Computed values

* La2CaTe3 (P-3m1, #164): hybrid DFT (HSE06) unit cell volume 199.6 Å³, number of atoms in the cell 6, volume per atom 33.27 Å³
* Na2Ba2SeSF2 (Imma, #74): hybrid DFT (HSE06) volume of the conventional unit cell 752.0 Å³, number of atoms in the cell 32
* LuEr2C2 (P3m1, #156): DFT (r2SCAN) unit cell volume (5 atoms) 98.65 Å³, volume per atom 19.73 Å³
* cubic TaBiBa2O6: r2SCAN-L conventional cell volume 640.2 Å³, number of formula units Z 4, volume per atom 16.00 Å³
* WMnSr2O6 (P21/c, #14): DFT (PBE) unit cell volume 262.4 Å³, number of atoms in the cell 20
* Tl2CdSiSe4 (I-42m, #121): SOGGA11 (remark: doubtful: it relaxed to a cell whose proportions differ from the given one's by over 8%) unit-cell volume (16 atoms) 635.2 Å³
* SnSi6C (P3m1, #156): GFN1-xTB (tight binding) volume of the unit cell (Z = 1) 157.2 Å³
* Au5Sr (P6/mmm, #191): DFT (r2SCAN) unit cell volume 127.9 Å³, number of formula units Z 1, volume per atom 21.32 Å³
* CsMnBr3 (cesium manganese tribromide) (P63/mmc, #194): DFT (r2SCAN) (remark: not the ground state) cell volume (10 atoms) 333.6 Å³
* Zn4SiO6 (P21, #4): DFT (r2SCAN) unit cell volume (Z = 2) 267.1 Å³
* ZnHgSeTe (P3m1, #156): Stillinger-Weber (force field) unit cell volume (8 atoms) 224.0 Å³
* RuRb4H6 (R-3c, #167): DFT (r2SCAN) unit cell volume (hexagonal axes) 1310 Å³, number of atoms in the cell 66
* CdAg2GeTe2Se2 (C2, #5): r2SCAN+rVV10 cell volume (16 atoms) 457.6 Å³, volume per atom 28.60 Å³
* ZrHfC2 (R-3m, #166): DFT (PBEsol) unit-cell volume (hexagonal axes) 149.7 Å³, number of formula units Z 3
* NH4PBr4 (P-1, #2): r2SCAN+D4 conventional cell volume 395.0 Å³, number of atoms in the cell 20, volume per atom 19.75 Å³
* Al3Zn2Mg (Immm, #71): DFT (r2SCAN) cell volume 411.6 Å³, number of atoms in the cell 24
* Sr2NiZn (R3m): r2SCAN+rVV10 volume of the unit cell (hexagonal axes, 12 atoms) 368.8 Å³, volume per atom 30.73 Å³
* TiTaNb2Ru8 (R3m): DFT (r2SCAN) unit cell volume (hexagonal axes) 552.2 Å³, number of formula units Z 3
* Nb2CN (R-3m): PET-OMat-S (machine-learned potential) volume of the conventional unit cell (hexagonal axes) 135.9 Å³, number of formula units Z 3
* NbMoS4 (R3m): rev-vdW-DF2 unit-cell volume (hexagonal axes, 18 atoms) 329.1 Å³
* tetragonal CsO2 (I4/mmm): optB86b-vdW unit cell volume 136.4 Å³, number of formula units Z 2
* ordered AlP0.25Sb0.75 (R3m, #160): PET-OMat-S (machine-learned potential) volume of the conventional unit cell (hexagonal axes) 665.6 Å³, number of atoms in the cell 24
* Ga9Sb7Se9 (R3, #146): r2SCAN+D4 volume of the conventional unit cell (hexagonal axes) 4449 Å³, number of atoms in the cell 150
* SnAuPdAg3 (P1, #1): PET-OMat-S (machine-learned potential) unit cell volume 108.8 Å³, number of atoms in the cell 6
* Mg2LaSi2 (I4/mmm, #139): DFT (r2SCAN) volume of the conventional unit cell (10 atoms) 216.1 Å³
* C15 Laves phase Pd2Ba (Fd-3m, #227): PET-MAD-S 1.6 (machine-learned potential) unit cell volume 513.7 Å³, number of formula units Z 8
* Sn2Au3Te2 (C2/m, #12): r2SCAN+rVV10 cell volume V 353.5 Å³, number of formula units Z 2
* Cu4O3 (I41/amd, #141): RPBE unit cell volume 359.2 Å³, number of atoms in the cell 28, volume per atom 12.83 Å³
* AlBe3AgO5 (R-3m, #166): DFT (r2SCAN) conventional cell volume (hexagonal axes) 507.6 Å³, number of formula units Z 6
* TlS (thallium monosulfide) (R-3m, #166): r2SCAN+rVV10 cell volume V (hexagonal axes) 296.5 Å³, number of atoms in the cell 12
* w-boron nitride: PET-OMAD-S (machine-learned potential) conventional cell volume 23.50 Å³, number of formula units Z 2
* VTiO4 (Cmmm, #65): PET-OMat-S (machine-learned potential) volume of the conventional unit cell 126.1 Å³, number of atoms in the cell 12